[DFT (r2SCAN)] RuGdGe (Pnma, no. 62): average atomic basin volume of gadolinium from Bader analysis = 17.3 Å^3, average atomic basin volume of ruthenium from Bader analysis = 20.9 Å^3, average atomic basin volume of germanium from Bader analysis = 18.7 Å^3
[DFT (r2SCAN)] FeScGe (P-62m, no. 189): average atomic basin volume of scandium from Bader analysis = 11.2 Å^3, average atomic basin volume of iron from Bader analysis = 14.9 Å^3, average atomic basin volume of germanium from Bader analysis = 23.0 Å^3